Calculations on Au2Al (No. 189) with PBEsol yield a cell volume V of 146.3 Å³ and a number of atoms in the cell of 9.

With r²SCAN, we obtain for Rb2Au3 (No. 71) a cell volume V of 291.6 Å³ and a number of atoms in the cell of 10.